Computed values

At the HSE06 level, Hf11WO3 in P1 (far pair) (remark: doubtful: it includes the strain energy of another functional's geometry) shows a defect pairing energy (negative when pairing is favourable) of -0.035 eV.